At the GGA-PBE level, AlGaO₃ (Cm) shows a volume of the unit cell (20 atoms) of 205.8 Å³. At the revPBE level, CuSrOF (P4/nmm) shows a volume of the conventional unit cell (Z = 2) of 115.3 Å³. At the HSE level, VCs₂P₂ (Ibam) shows a unit cell volume of 684.8 Å³ and a number of atoms in the cell of 20. According to r²SCAN+D4+SOC, ordered Ba₀.₅Sr₀.₅AuP (P3̄m1) has a cell volume of 144.0 Å³, a number of atoms in the cell of 6 and a volume per atom of 24.00 Å³. At the HSE level, SnGeSi5C (I-4) shows a conventional cell volume (Z = 2) of 295.9 Å³. At the r²SCAN level, TeSO₄ (Ima2) shows a unit cell volume of 361.4 Å³, a number of formula units Z of 4 and a volume per atom of 15.06 Å³. At the PET-OMat-S (machine-learned potential) level, Ni₇PtSi₈ (Cm) shows a unit cell volume of 401.9 Å³ and a number of atoms in the cell of 32. At the MACE-MPA-0+D3(BJ) (machine-learned potential) level, sodium antimonate (P4/mbm) shows a cell volume V of 116.7 Å³ and a number of formula units Z of 2.